| compound | space group | method | result |
|---|---|---|---|
| tetragonal GeWO₅ | P4/n | r2SCAN+U+rVV10 | unit cell volume 166.3 Å³; number of atoms in the cell 14 |
| cubic Hf₂RuZn | Fm3̄m | TM | volume of the conventional unit cell (Z = 4) 274.0 Å³ |
| monoclinic RbKSnO₃ | C2/c | r²SCAN | unit cell volume 447.8 Å³; number of formula units Z 4; volume per atom 18.66 Å³ |
| orthorhombic Hf₂TiO₆ | Immm | GGA-PBE | conventional cell volume (18 atoms) 187.5 Å³; volume per atom 10.42 Å³ |